Computed values

HSE06+SOC run on Ca3BN3 (P4/mmm), conduction electrons finished: (S²σ/τ)_max at T = 300 K = 2.6 ×10¹⁰ W/(m K² s), (S²σ/τ)_max at T = 600 K = 8.1 ×10¹⁰ W/(m K² s), (S²σ/τ)_max at T = 900 K = 19 ×10¹⁰ W/(m K² s)
r2SCAN+U+rVV10 shifted to the HSE06 gap run on MnNBr3 (C2/m) finished: refractive index n (λ → ∞) = 2.09, ion-clamped dielectric constant = 4.38, double refraction at long wavelengths = 0.656, birefringence value (Δn) at λ = 589 nm = 0.865, photon energy at which the direct absorption coefficient reaches 1 μm⁻¹ = 1.60 eV, computed optical absorption onset relative to E_g = 0.05 eV
DFT (r2SCAN) run on CdSb2O6 (P-31m) finished: conduction-band density-of-states effective mass = 0.27 mₑ, electron effective density of states (Nc) at 300 K = 3.5e+18 cm^-3, energy of the next conduction band above the lowest one = 4.05 eV, hole effective mass = 4.4 mₑ, m_h* (DOS) = 13 mₑ, hole effective density of states (Nv) at 300 K = 1.1e+21 cm^-3
r2SCAN shifted to the HSE06 gap run on In10NiS10 (Pbam) finished: index of refraction along a at a wavelength of 589 nm = 3.90, RI at 589 nm (along b) = 3.51, real part of the refractive index for E ∥ c at 589 nm = 3.02
OFR2 run on Zn2CdMgO4 (Pmm2) finished: electron effective mass m* = 0.17 mₑ
r2SCAN+SOC run on CdCu2GeSe4 (Pc), conduction electrons (remark: The undoped crystal's own electrons and holes change the coefficient by 10 μV/K or more up to 10¹⁸ per cm³ at 600 K and up to 10¹⁹ at 900 K, and the second set's often at heavier doping and lower temperature too. Those values hang on the gap, and on giving electrons and holes the same relaxation time. r2SCAN usually makes a gap too narrow. HSE06 gives these bands a gap of 0.85 eV) finished: S (300 K, doping 1e+18 cm⁻³) = -139 μV K⁻¹, S (300 K, doping 1e+19 cm⁻³) = -53 μV K⁻¹
PET-OMat-S (machine-learned potential) run on Rb2PBr5 (I4mm) finished: single-crystal elastic constant C44 = 5.16 GPa, Poisson's ratio from the Hill-averaged bulk and shear moduli = 0.273, longitudinal sound speed in the polycrystalline material = 2.174 km/s, polycrystalline transverse sound velocity = 1.215 km/s, θ_D from elastic constants = 119.6 K
DFT (r2SCAN) run on CuMn3Ti4 (P4/mmm) finished: electric field gradient V_zz at Cu = -3.00 ×10²¹ V/m², asymmetry parameter of the electric field gradient at Cu = 0.00, size of the Cu NMR quadrupolar coupling C_Q = 15.9 MHz, highest-frequency Cu NQR line = 7.97 MHz
DFT (r2SCAN) run on TiSi2O6 (110) (C2/c), top layer O, then TiO, from the bulk band edges finished: valence band maximum below the vacuum level = 7.9 eV
r2SCAN+rVV10 run on Fd-3m Ge(110) on a F-43m InP(110) substrate finished: band offset VBM(Ge) − VBM(InP) = 0.79 eV; vs observed: the interface of Ge with InP: valence band offset 0.64 eV (Ge's edge is the higher, (110) face, amorphous Ge on InP(110), photoemission)
HSE06+D3 run on COTe (R3m), ε_[11-20] = -1%, uniaxial (remark: doubtful: the differences between the cells may be largely numerical noise or rounding; without LO-TO splitting) finished: highest optical phonon frequency at Γ = 2032 cm⁻¹
DFT (r2SCAN) run on Ba2Sr(AsO4)2 (R-3m) finished: nearest-neighbour As–O distance = 1.67 Å, nearest-neighbour Ba–O distance = 2.51 Å, nearest-neighbour Sr–O distance = 2.66 Å
r2SCAN+D3(BJ)-ATM run on Zn2AlNO2 (Cmc21), Ga substituting for Zn, 1 in 12 finished: substitution energy = 0.8 eV
DFT (r2SCAN) run on corundum-type In2S3 (11-20), 6.6 Å thick finished: valence band maximum below the vacuum level = 6.4 eV
DFT (r2SCAN) run on Ni2Ge (P-1) finished: nearest-neighbour Ni–Ge distance = 2.33 Å
AM05 run on InCsS2 (R-3m) finished: lowest zone-center optical phonon frequency (negative if imaginary) = 58.04 cm⁻¹
DFT (r2SCAN) run on La3CuSnS7 (P63), at 300 K finished: median mean free path of heat carriers = 47 nm, median group velocity of heat-carrying phonons = 2.3 km/s, κ-weighted median phonon relaxation time = 20 ps
DFT (r2SCAN) run on Pd2TlS3 (P-3m1) finished: ΔH_f = -0.5 eV atom⁻¹
hybrid DFT (HSE06) run on ordered Rb0.5Li1.5S (C2/m) finished: volume = 21 Å^3/atom
DFT (r2SCAN) run on BaAlBO3F2 (P-62c) finished: density ρ = 4.47 g cm⁻³, ΔE vs. competing phases = -21 meV atom⁻¹, cohesive energy (E_coh) = 6.21 eV atom⁻¹
r2SCAN+U run on YAcPuO6 (P-31c) finished: nearest-neighbour Pu–O distance = 2.07 Å, nearest-neighbour Y–O distance = 2.26 Å, nearest-neighbour Ac–O distance = 2.56 Å
r2SCAN+U run on melilite-type MnSr2Ge2O7 finished: gravimetric heat capacity (T = 300 K) = 0.487 J/(g K)
r2SCAN+SOC run on Zn2Ba2O2TeSe (P3m1), p-type carriers finished: S (300 K, doping 1e+18 cm⁻³) = 425 μV K⁻¹, S (300 K, doping 1e+19 cm⁻³) = 227 μV K⁻¹, S (300 K, doping 1e+20 cm⁻³) = 54 μV K⁻¹
DFT (PBEsol) run on Zn4MgSe2Te3 (R3m) finished: volume = 27 Å^3/atom